Task: estimate the r²SCAN result for langasite-type Ge2La3O14SbZn3.
Answer: E_above_hull 3 meV per atom, E_coh per atom 5.32 eV atom⁻¹, density 5.83 g/cm³ and spin-orbit-corrected formation energy per atom -2.440 eV atom⁻¹

Q: What does r2SCAN+rVV10 give for Hg3GeTe2F6 (space group P-3m1)?
A: The E_above_hull is 47 meV per atom, the E_coh per atom is 3.05 eV atom⁻¹, the density is 7.32 g/cm³ and the spin-orbit-corrected formation energy per atom is -1.667 eV atom⁻¹.

Task: estimate the r²SCAN result for monoclinic MgO4W (space group C2/c).
Answer: E_above_hull 92 meV per atom, E_coh per atom 6.07 eV atom⁻¹, density 6.62 g/cm³ and spin-orbit-corrected formation energy per atom -2.553 eV atom⁻¹
Experimentally, MgO4W (P2/c) has a density of 6.89 g/cm³ and a formation enthalpy of -366.3 kcal/mol, or -2.647 eV/atom (298 K).

Q: What does r²SCAN give for rhombohedral In2IrMgO6 (space group R3)?
A: The E_above_hull is 98 meV per atom, the E_coh per atom is 4.77 eV atom⁻¹, the density is 7.76 g/cm³ and the spin-orbit-corrected formation energy per atom is -1.720 eV atom⁻¹.

Task: estimate the r²SCAN result for monoclinic O8P2RuSr (space group C2/m).
Answer: E_above_hull 5 meV per atom, E_coh per atom 5.48 eV atom⁻¹ and density 4.08 g/cm³

Q: What does r2SCAN+rVV10 give for monoclinic AcBa2NaTe4 (space group P2/m)?
A: The E_above_hull is 29 meV per atom, the E_coh per atom is 4.28 eV atom⁻¹, the density is 5.40 g/cm³ and the spin-orbit-corrected formation energy per atom is -1.847 eV atom⁻¹.

Task: estimate the r²SCAN result for monoclinic PRuS (space group P21).
Answer: E_above_hull 47 meV per atom, E_coh per atom 4.94 eV atom⁻¹ and density 6.01 g/cm³
Experimentally, PRuS (arsenopyrite type, P21/c) has a density of 6.04 g/cm³ (298 K, X-ray density).

Q: What does r2SCAN+U give for NaV2O4 (space group C2/c)?
A: The E_above_hull is 37 meV per atom and the density is 3.77 g/cm³.

Q: What does r2SCAN+U give for triclinic F6InNa2V (space group P1)?
A: The E_above_hull is 72 meV per atom and the density is 3.57 g/cm³.

Q: What does r2SCAN+rVV10 give for hexagonal InRbSe4Y2 (space group P-6m2)?
A: The E_above_hull is 20 meV per atom, the E_coh per atom is 4.64 eV atom⁻¹ and the density is 4.95 g/cm³.

Q: What does r²SCAN give for orthorhombic Ge2S6Si (space group Ibam)?
A: The E_above_hull is 52 meV per atom, the E_coh per atom is 3.82 eV atom⁻¹ and the density is 2.80 g/cm³.

Q: What does r²SCAN give for orthorhombic Ce3O3S2 (space group Pnma)?
A: The E_above_hull is 0.0 meV per atom, the E_coh per atom is 6.56 eV atom⁻¹ and the density is 5.99 g/cm³.

Task: estimate the r²SCAN result for trigonal Ba3CeHf2O9 (space group P-3m1).
Answer: E_above_hull 20 meV per atom, E_coh per atom 6.78 eV atom⁻¹, density 7.51 g/cm³ and spin-orbit-corrected formation energy per atom -3.558 eV atom⁻¹

Task: estimate the r²SCAN result for monoclinic BaF8Na2Ru (space group P2/m).
Answer: E_above_hull 73 meV per atom, E_coh per atom 4.33 eV atom⁻¹ and density 3.90 g/cm³

Task: estimate the r²SCAN result for rhombohedral ClF6PTl2 (space group R-3m).
Answer: E_above_hull 29 meV per atom, E_coh per atom 3.78 eV atom⁻¹, density 5.24 g/cm³ and spin-orbit-corrected formation energy per atom -2.333 eV atom⁻¹

Task: estimate the r2SCAN+rVV10 result for monoclinic C6H15BrN2O4 (space group P21).
Answer: E_above_hull 99 meV per atom, E_coh per atom 4.25 eV atom⁻¹ and density 1.65 g/cm³